DFT results

Fr₂Np₃O₈(TeO₃)₂ (P-1) was studied in r2SCAN shifted to the HSE06 gap, where its direct-transition absorption onset at α = 1 × 10⁴ cm⁻¹ equals 3.78 eV, its calculated optical absorption onset relative to Eg equals 0.37 eV, its direct-transition absorption onset at α = 10 × 10⁴ cm⁻¹ equals 4.68 eV, its direct absorption coefficient at 589 nm equals 0.00 per μm and its ideal solar cell efficiency η (thickness L = 0.5 μm, direct absorption) equals 0.4 %. double perovskite calcium orthotellurate was studied in r2SCAN shifted to the HSE06 gap, where its direct-transition absorption onset at α = 1 × 10⁴ cm⁻¹ equals 5.96 eV, its calculated optical absorption onset relative to Eg equals 0.51 eV, its direct-transition absorption onset at α = 10 × 10⁴ cm⁻¹ equals 6.21 eV, its direct absorption coefficient at 589 nm equals 0.00 per μm and its ideal solar cell efficiency η (thickness L = 0.5 μm, direct absorption) equals 0.0 %. EuMg(CO₃)₂ (R-3) was studied in r2SCAN shifted to the HSE06 gap, where its direct-transition absorption onset at α = 1 × 10⁴ cm⁻¹ equals 3.41 eV, its calculated optical absorption onset relative to Eg equals 0.09 eV, its direct-transition absorption onset at α = 10 × 10⁴ cm⁻¹ equals 3.89 eV, its direct absorption coefficient at 589 nm equals 0.00 per μm and its ideal solar cell efficiency η (thickness L = 0.5 μm, direct absorption) equals 1.6 %. Within r2SCAN shifted to the HSE06 gap with spin–orbit coupling, CsKLiI₃ (Cmcm) is found to have a direct-transition absorption onset at α = 1 × 10⁴ cm⁻¹ of 4.76 eV, a calculated optical absorption onset relative to Eg of 0.06 eV, a direct-transition absorption onset at α = 10 × 10⁴ cm⁻¹ of 5.70 eV, a direct absorption coefficient at 589 nm of 0.00 per μm and an ideal solar cell efficiency η (thickness L = 0.5 μm, direct absorption) of 0.0 %. BaY₄Si₅O₁₇ (P2₁/m) was studied in r2SCAN shifted to the HSE06 gap, where its direct-transition absorption onset at α = 1 × 10⁴ cm⁻¹ equals 7.23 eV, its calculated optical absorption onset relative to Eg equals 0.58 eV, its direct-transition absorption onset at α = 10 × 10⁴ cm⁻¹ equals 7.74 eV, its direct absorption coefficient at 589 nm equals 0.00 per μm and its ideal solar cell efficiency η (thickness L = 0.5 μm, direct absorption) equals 0.0 %. Within r2SCAN shifted to the HSE06 gap, LaAsO₃ (P2₁/c) is found to have a direct-transition absorption onset at α = 1 × 10⁴ cm⁻¹ of 4.92 eV, a calculated optical absorption onset relative to Eg of 0.00 eV, a direct-transition absorption onset at α = 10 × 10⁴ cm⁻¹ of 5.35 eV, a direct absorption coefficient at 589 nm of 0.00 per μm and an ideal solar cell efficiency η (thickness L = 0.5 μm, direct absorption) of 0.0 %. Within r2SCAN+rVV10 shifted to the HSE06 gap, YInGa2Cl6 (R3) is found to have a direct-transition absorption onset at α = 1 × 10⁴ cm⁻¹ of 3.89 eV, a calculated optical absorption onset relative to Eg of 0.13 eV, a direct-transition absorption onset at α = 10 × 10⁴ cm⁻¹ of 3.93 eV, a direct absorption coefficient at 589 nm of 0.00 per μm and an ideal solar cell efficiency η (thickness L = 0.5 μm, direct absorption) of 0.1 %. Within r2SCAN+rVV10 shifted to the HSE06 gap, C₁₇H₁₁N₃ (P-1) is found to have a direct-transition absorption onset at α = 1 × 10⁴ cm⁻¹ of 3.04 eV, a calculated optical absorption onset relative to Eg of 0.04 eV, a direct-transition absorption onset at α = 10 × 10⁴ cm⁻¹ of 3.98 eV, a direct absorption coefficient at 589 nm of 0.00 per μm and an ideal solar cell efficiency η (thickness L = 0.5 μm, direct absorption) of 3.7 %. Li₃Mn₃Ti₂O₁₀ (P-1) was studied in r2SCAN+U shifted to the HSE06 gap, where its direct-transition absorption onset at α = 1 × 10⁴ cm⁻¹ equals 2.96 eV, its calculated optical absorption onset relative to Eg equals 0.07 eV, its direct-transition absorption onset at α = 10 × 10⁴ cm⁻¹ equals 3.34 eV, its direct absorption coefficient at 589 nm equals 0.00 per μm and its ideal solar cell efficiency η (thickness L = 0.5 μm, direct absorption) equals 4.9 %. Within r2SCAN+U+rVV10 shifted to the HSE06 gap, Na₂PbVCl₆ (R3) is found to have a direct-transition absorption onset at α = 1 × 10⁴ cm⁻¹ of 3.73 eV, a calculated optical absorption onset relative to Eg of 0.21 eV, a direct-transition absorption onset at α = 10 × 10⁴ cm⁻¹ of 4.45 eV, a direct absorption coefficient at 589 nm of 0.00 per μm and an ideal solar cell efficiency η (thickness L = 0.5 μm, direct absorption) of 0.5 %. Within r2SCAN+rVV10 shifted to the HSE06 gap, C₁₇H₁₄O₃ (Cmc2₁) is found to have a direct-transition absorption onset at α = 1 × 10⁴ cm⁻¹ of 3.69 eV, a calculated optical absorption onset relative to Eg of 0.03 eV, a direct-transition absorption onset at α = 10 × 10⁴ cm⁻¹ of 3.73 eV, a direct absorption coefficient at 589 nm of 0.00 per μm and an ideal solar cell efficiency η (thickness L = 0.5 μm, direct absorption) of 0.6 %. Within r2SCAN+U shifted to the HSE06 gap, natrochalcite-type NaNi₂Mo₂O₁₀H₃ is found to have a direct-transition absorption onset at α = 1 × 10⁴ cm⁻¹ of 4.56 eV, a calculated optical absorption onset relative to Eg of 0.12 eV, a direct-transition absorption onset at α = 10 × 10⁴ cm⁻¹ of 4.80 eV, a direct absorption coefficient at 589 nm of 0.00 per μm and an ideal solar cell efficiency η (thickness L = 0.5 μm, direct absorption) of 0.0 %. Within r2SCAN shifted to the HSE06 gap, calcium tungstate (P2/c) is found to have a direct-transition absorption onset at α = 1 × 10⁴ cm⁻¹ of 5.14 eV, a calculated optical absorption onset relative to Eg of 0.16 eV, a direct-transition absorption onset at α = 10 × 10⁴ cm⁻¹ of 5.33 eV, a direct absorption coefficient at 589 nm of 0.00 per μm and an ideal solar cell efficiency η (thickness L = 0.5 μm, direct absorption) of 0.0 %. Within r2SCAN shifted to the HSE06 gap with spin–orbit coupling, TlYBeF6 (P21/m) is found to have a direct-transition absorption onset at α = 1 × 10⁴ cm⁻¹ of 6.48 eV, a calculated optical absorption onset relative to Eg of 0.15 eV, a direct-transition absorption onset at α = 10 × 10⁴ cm⁻¹ of 6.48 eV, a direct absorption coefficient at 589 nm of 0.00 per μm and an ideal solar cell efficiency η (thickness L = 0.5 μm, direct absorption) of 0.0 %. C11H11N3O4 (P-1) was studied in r2SCAN+rVV10 shifted to the HSE06 gap, where its direct-transition absorption onset at α = 1 × 10⁴ cm⁻¹ equals 2.95 eV, its calculated optical absorption onset relative to Eg equals 0.03 eV, its direct absorption coefficient at 589 nm equals 0.00 per μm and its ideal solar cell efficiency η (thickness L = 0.5 μm, direct absorption) equals 4.3 %. Within r2SCAN+U+rVV10 shifted to the HSE06 gap, NaSrMnBr₅ (C2/c) is found to have a direct-transition absorption onset at α = 1 × 10⁴ cm⁻¹ of 5.05 eV, a calculated optical absorption onset relative to Eg of 0.14 eV, a direct-transition absorption onset at α = 10 × 10⁴ cm⁻¹ of 5.59 eV, a direct absorption coefficient at 589 nm of 0.00 per μm and an ideal solar cell efficiency η (thickness L = 0.5 μm, direct absorption) of 0.0 %. Ca₂AgCuF₈ (P-1) was studied in r2SCAN shifted to the HSE06 gap, where its direct-transition absorption onset at α = 1 × 10⁴ cm⁻¹ equals 3.46 eV, its calculated optical absorption onset relative to Eg equals 0.37 eV, its direct-transition absorption onset at α = 10 × 10⁴ cm⁻¹ equals 5.29 eV, its direct absorption coefficient at 589 nm equals 0.00 per μm and its ideal solar cell efficiency η (thickness L = 0.5 μm, direct absorption) equals 0.9 %. Within r2SCAN shifted to the HSE06 gap, Ba₃CdGe₂O₈ (P-3m1) is found to have a direct-transition absorption onset at α = 1 × 10⁴ cm⁻¹ of 5.07 eV, a calculated optical absorption onset relative to Eg of 0.21 eV, a direct-transition absorption onset at α = 10 × 10⁴ cm⁻¹ of 5.78 eV, a direct absorption coefficient at 589 nm of 0.00 per μm and an ideal solar cell efficiency η (thickness L = 0.5 μm, direct absorption) of 0.0 %. Within r2SCAN+rVV10 shifted to the HSE06 gap, TlGeAsO4 (P21/m) is found to have a direct-transition absorption onset at α = 1 × 10⁴ cm⁻¹ of 4.20 eV, a calculated optical absorption onset relative to Eg of 0.04 eV, a direct-transition absorption onset at α = 10 × 10⁴ cm⁻¹ of 4.72 eV, a direct absorption coefficient at 589 nm of 0.00 per μm and an ideal solar cell efficiency η (thickness L = 0.5 μm, direct absorption) of 0.0 %. CsK₂FeCl₅ (I4/mcm) was studied in r2SCAN+U+rVV10 shifted to the HSE06 gap, where its direct-transition absorption onset at α = 1 × 10⁴ cm⁻¹ equals 4.08 eV, its calculated optical absorption onset relative to Eg equals 0.41 eV, its direct-transition absorption onset at α = 10 × 10⁴ cm⁻¹ equals 6.16 eV, its direct absorption coefficient at 589 nm equals 0.00 per μm and its ideal solar cell efficiency η (thickness L = 0.5 μm, direct absorption) equals 0.0 %. Within r2SCAN shifted to the HSE06 gap, Na₈GeO₆ (P6₃cm) is found to have a direct-transition absorption onset at α = 1 × 10⁴ cm⁻¹ of 3.30 eV, a calculated optical absorption onset relative to Eg of 0.16 eV, a direct-transition absorption onset at α = 10 × 10⁴ cm⁻¹ of 5.16 eV, a direct absorption coefficient at 589 nm of 0.00 per μm and an ideal solar cell efficiency η (thickness L = 0.5 μm, direct absorption) of 2.1 %. Within r2SCAN shifted to the HSE06 gap, KNa₂ZnF₅ (Immm) is found to have a direct-transition absorption onset at α = 1 × 10⁴ cm⁻¹ of 8.14 eV, a calculated optical absorption onset relative to Eg of 1.28 eV, a direct-transition absorption onset at α = 10 × 10⁴ cm⁻¹ of 8.59 eV, a direct absorption coefficient at 589 nm of 0.00 per μm and an ideal solar cell efficiency η (thickness L = 0.5 μm, direct absorption) of 0.0 %. Within r2SCAN+rVV10 shifted to the HSE06 gap, C12H8CdN2O4S (P-421m) is found to have a direct-transition absorption onset at α = 1 × 10⁴ cm⁻¹ of 3.52 eV, a calculated optical absorption onset relative to Eg of 0.24 eV, a direct-transition absorption onset at α = 10 × 10⁴ cm⁻¹ of 4.47 eV, a direct absorption coefficient at 589 nm of 0.00 per μm and an ideal solar cell efficiency η (thickness L = 0.5 μm, direct absorption) of 1.1 %. MgTiO(BO3) (P21/c) was studied in r2SCAN+U shifted to the HSE06 gap, where its direct-transition absorption onset at α = 1 × 10⁴ cm⁻¹ equals 2.96 eV, its calculated optical absorption onset relative to Eg equals 0.05 eV, its direct-transition absorption onset at α = 10 × 10⁴ cm⁻¹ equals 3.15 eV, its direct absorption coefficient at 589 nm equals 0.00 per μm and its ideal solar cell efficiency η (thickness L = 0.5 μm, direct absorption) equals 3.8 %. Within r2SCAN+rVV10 shifted to the HSE06 gap, Fr2SeBr4Cl2 (I4/mmm) is found to have a direct-transition absorption onset at α = 1 × 10⁴ cm⁻¹ of 2.96 eV, a calculated optical absorption onset relative to Eg of 0.36 eV, a direct-transition absorption onset at α = 10 × 10⁴ cm⁻¹ of 3.06 eV, a direct absorption coefficient at 589 nm of 0.00 per μm and an ideal solar cell efficiency η (thickness L = 0.5 μm, direct absorption) of 4.3 %. Within r2SCAN+rVV10 shifted to the HSE06 gap, RbAuSe (Cmcm) is found to have a direct-transition absorption onset at α = 1 × 10⁴ cm⁻¹ of 3.29 eV, a calculated optical absorption onset relative to Eg of 0.63 eV, a direct-transition absorption onset at α = 10 × 10⁴ cm⁻¹ of 3.62 eV, a direct absorption coefficient at 589 nm of 0.00 per μm and an ideal solar cell efficiency η (thickness L = 0.5 μm, direct absorption) of 2.4 %. KSc₃Cr₂O₈(OH)₆ (R-3m) was studied in r2SCAN shifted to the HSE06 gap, where its direct-transition absorption onset at α = 1 × 10⁴ cm⁻¹ equals 4.23 eV, its calculated optical absorption onset relative to Eg equals 0.02 eV, its direct-transition absorption onset at α = 10 × 10⁴ cm⁻¹ equals 4.28 eV, its direct absorption coefficient at 589 nm equals 0.00 per μm and its ideal solar cell efficiency η (thickness L = 0.5 μm, direct absorption) equals 0.0 %. Within r2SCAN shifted to the HSE06 gap, RbKLiAlF₆ (R-3m) is found to have a direct-transition absorption onset at α = 1 × 10⁴ cm⁻¹ of 10.25 eV, a calculated optical absorption onset relative to Eg of 0.40 eV, a direct-transition absorption onset at α = 10 × 10⁴ cm⁻¹ of 10.77 eV, a direct absorption coefficient at 589 nm of 0.00 per μm and an ideal solar cell efficiency η (thickness L = 0.5 μm, direct absorption) of 0.0 %. RbPmMgBr₆ (P-31c) was studied in r2SCAN+rVV10 shifted to the HSE06 gap (remark: 4f levels left out), where its direct-transition absorption onset at α = 1 × 10⁴ cm⁻¹ equals 5.46 eV, its calculated optical absorption onset relative to Eg equals 0.08 eV, its direct-transition absorption onset at α = 10 × 10⁴ cm⁻¹ equals 5.59 eV, its direct absorption coefficient at 589 nm equals 0.00 per μm and its ideal solar cell efficiency η (thickness L = 0.5 μm, direct absorption) equals 0.0 %. MnFe₂Sb₂(PO₄)₆ (R-3) was studied in r2SCAN+U shifted to the HSE06 gap, where its direct-transition absorption onset at α = 1 × 10⁴ cm⁻¹ equals 4.05 eV, its calculated optical absorption onset relative to Eg equals 0.07 eV, its direct-transition absorption onset at α = 10 × 10⁴ cm⁻¹ equals 4.46 eV, its direct absorption coefficient at 589 nm equals 0.00 per μm and its ideal solar cell efficiency η (thickness L = 0.5 μm, direct absorption) equals 0.0 %. BaGeO2(OH)2 (Cc) was studied in r2SCAN shifted to the HSE06 gap, where its direct-transition absorption onset at α = 1 × 10⁴ cm⁻¹ equals 6.05 eV, its calculated optical absorption onset relative to Eg equals 0.18 eV, its direct-transition absorption onset at α = 10 × 10⁴ cm⁻¹ equals 6.84 eV, its direct absorption coefficient at 589 nm equals 0.00 per μm and its ideal solar cell efficiency η (thickness L = 0.5 μm, direct absorption) equals 0.0 %. CsK₂AgBr₄ (Cmcm) was studied in r2SCAN+rVV10 shifted to the HSE06 gap, where its direct-transition absorption onset at α = 1 × 10⁴ cm⁻¹ equals 4.37 eV, its calculated optical absorption onset relative to Eg equals 0.05 eV, its direct-transition absorption onset at α = 10 × 10⁴ cm⁻¹ equals 4.95 eV, its direct absorption coefficient at 589 nm equals 0.00 per μm and its ideal solar cell efficiency η (thickness L = 0.5 μm, direct absorption) equals 0.0 %.